NH4Fe(HCO2)Cl2 in #15 by r²SCAN+U+rVV10 shifted to the HSE06 gap => index of refraction at 589 nm approximately perpendicular to the bc-plane 1.66, index of refraction for b-polarized light (589 nm) 1.67, refractive index (589 nm, 6° from c) 1.80
Ba5Ho8Mn4O21 in #87 by r²SCAN+U (remark: 4f levels left out) => energy above hull (E_hull) 0.0 meV atom⁻¹, volumetric mass density 7.80 g cm⁻³, net moment of the non-4f electrons 0.00 μB per formula unit
Bi3InMo2O12 in C2/c, at 300 K by DFT (r2SCAN) => single-grain lattice thermal conductivity κl (a axis, 100 nm grain) 1.2 W/(m·K), grain-interior phonon thermal conductivity parallel to b at 100 nm grain size 0.94 W/(m·K), c-axis lattice thermal conductivity of a single 100 nm grain 1.7 W/(m·K)
ScFeC2(100) surface in #129, slab thickness = 9.9 Å by DFT (r2SCAN) => magnetic moment per atom 0.49 μB/atom